Q: What does rVV10 give for Nb3WV2C6 (Pm)?
A: The electronic density of states near the Fermi level (within about 0.4 eV) is 0.461 states/eV per atom.

Q: What does HSE12s give for Cu2In (Fd-3m) (remark: doubtful)?
A: The electronic density of states near the Fermi level (within about 0.4 eV) is 0.226 states/eV per atom.

Task: estimate the DFT-PBEsol result for Mn2Al (Fmmm).
Answer: electronic density of states near the Fermi level (within about 0.4 eV) 0.798 states/eV per atom

Task: estimate the DFT-PBEsol result for Nb9FeRu2 (C2/m).
Answer: electronic density of states near the Fermi level (within about 0.4 eV) 0.725 states/eV per atom, shear modulus (VRH average) 82.52 GPa, VRH Young's modulus 219.7 GPa, highest zone-center phonon frequency of the computed cell 268.1 1/cm, alloy formation enthalpy from the P4/mmm parent compounds Nb3Ru and Nb3Fe 1.160 meV/atom and polycrystalline Poisson's ratio ν (Hill average) 0.331

Q: What does DFT-PBEsol give for ordered Co3Al2.5Ga1.5 (Pm)?
A: The electronic density of states near the Fermi level (within about 0.4 eV) is 0.705 states/eV per atom.

Task: estimate the DFT-HSE06 result for a Pb-on-Ga substitution (Pb_Ga) in LaPd4Ga (Cmmm) (1 out of 6).
Answer: electronic density of states near the Fermi level (within about 0.4 eV) 0.292 states/eV per atom

Q: What does DFT-PBEsol give for ordered Mg1.5Zn1.5La (R3m)?
A: The electronic density of states near the Fermi level (within about 0.4 eV) is 0.454 states/eV per atom.

Q: What does DFT-PBEsol give for Cr8Co6PdPt (P2/m) (keeping the Ti8Co6PdPt lattice)?
A: The electronic density of states near the Fermi level (within about 0.4 eV) is 1.128 states/eV per atom, the spin polarization near EF is 65.88 %, the shear modulus (VRH average) is 75.69 GPa, the VRH Young's modulus is 188.5 GPa, the maximum spin magnetic moment on a single atom is 2.401 Bohr magnetons and the polycrystalline Poisson's ratio ν (Hill average) is 0.245.

Q: What does r2SCAN+rVV10 give for an Ag-on-Au substitution (Ag_Au) in LaAu2ZnGa (I-4m2) (1 out of 10)?
A: The electronic density of states near the Fermi level (within about 0.4 eV) is 0.569 states/eV per atom.

Q: What does DFT (LDA) give for a neutral Rh antisite on the Cu site (Rh_Cu) (next to 12 Cu) in RhCu7 (Fm-3m) (32-atom host supercell)?
A: The electronic density of states near the Fermi level (within about 0.4 eV) is 0.620 states/eV per atom.

Q: What does DFT-r2SCAN give for MgY2Ag (P4mm)?
A: The electronic density of states near the Fermi level (within about 0.4 eV) is 0.992 states/eV per atom.

Task: estimate the DFT-PBEsol result for a neutral Ga interstitial in Zr5Ga2Sb (Fmmm) (32-atom cell).
Answer: electronic density of states near the Fermi level (within about 0.4 eV) 0.940 states/eV per atom

Q: What does DFT-PBEsol give for V4Ir4Zn3Cu (I4mm)?
A: The electronic density of states near the Fermi level (within about 0.4 eV) is 0.419 states/eV per atom.

Task: estimate the DFT-PBEsol result for Pt substituting for Pd (next to 2 Co, 5 Ni and 5 Pd) in Co2Pd3Ni3 (Cm) (1 in 9).
Answer: electronic density of states near the Fermi level (within about 0.4 eV) 1.260 states/eV per atom, spin polarization near EF -61.93 %, net spin magnetisation per cell 19.8 Bohr magnetons and maximum spin magnetic moment on a single atom 1.883 Bohr magnetons

Task: estimate the DFT-r2SCAN result for a neutral B vacancy (V_B) in Ta2FeB2 (P4/mbm) (30-atom host supercell).
Answer: electronic density of states near the Fermi level (within about 0.4 eV) 0.403 states/eV per atom, spin polarization near EF 21.59 %, net spin magnetisation per cell 9.72 Bohr magnetons and maximum spin magnetic moment on a single atom 1.971 Bohr magnetons

Task: estimate the DFT-r2SCAN result for Fe5Mn6Ge (Immm).
Answer: electronic density of states near the Fermi level (within about 0.4 eV) 0.634 states/eV per atom, spin polarization near EF -49.07 % and maximum spin magnetic moment on a single atom 3.578 Bohr magnetons

Task: estimate the optB88-vdW result for As substituting for Pd in PdAl (P213) (1 in 16).
Answer: electronic density of states near the Fermi level (within about 0.4 eV) 0.224 states/eV per atom

Task: estimate the r2SCAN+SOC result for CaIrZn2 (Cmcm).
Answer: electronic density of states near the Fermi level (within about 0.4 eV) 0.448 states/eV per atom

Q: What does DFT (LDA) give for VPdAu (Pmmn) (2/2 superlattice)?
A: The electronic density of states near the Fermi level (within about 0.4 eV) is 0.856 states/eV per atom.

Q: What does WC give for a Li-on-Sc substitution (Li_Sc) in rocksalt ScS (25% Li doping)?
A: The electronic density of states near the Fermi level (within about 0.4 eV) is 0.292 states/eV per atom.

Q: What does r2SCAN+rVV10 give for Pd4Pt2Ge3 (Amm2)?
A: The electronic density of states near the Fermi level (within about 0.4 eV) is 0.225 states/eV per atom.

Q: What does AM05 give for ordered SrMg0.25Zn0.75 (I4/mmm)?
A: The electronic density of states near the Fermi level (within about 0.4 eV) is 0.712 states/eV per atom.

Task: estimate the DFT-PBEsol result for RhAu2Bi4 (C2/m).
Answer: electronic density of states near the Fermi level (within about 0.4 eV) 0.471 states/eV per atom

Task: estimate the r2SCAN+rVV10+SOC result for a Pb-on-In substitution (Pb_In) (4-fold site) in Ni3In7 (Im-3m) (1 out of 28).
Answer: electronic density of states near the Fermi level (within about 0.4 eV) 0.265 states/eV per atom